Computed values

| formula | symmetry | functional | result |
|---|---|---|---|
| CsAgFe2Br8 | P-3 | r²SCAN+U+rVV10 | Curie Weiss temperature -66 K |
| CaRuVO6 | P-31c | DFT-r2SCAN | Curie Weiss temperature -108 K |
| SrTcCl6 | R-3 | r²SCAN+rVV10 | Curie Weiss temperature -37 K |
| Sr6Co4O13 | C2/m | DFT-r2SCAN | Curie Weiss temperature -223 K; fastest magnon speed 19 km/s; slowest magnon speed 6.4 km/s |